glassy silicon aluminum zirconium strontium oxynitride (Si0.42Al0.23Zr0.23Sr0.12O0.81N0.637) by r²SCAN+rVV10 (remark: a learned potential made the glass) => vibrational entropy at 300 K 1.84 k_B per atom, ZPVE 89.5 meV/atom
Sr3Y2Si3 in Pc, monoclinic by a learned potential, harmonic, at constant volume, without any electrons' part, on a structure that the potential relaxed and DFT didn't => constant-volume heat capacity C_V at 298 K (MLIP, harmonic approximation) 189.6 J/(mol K)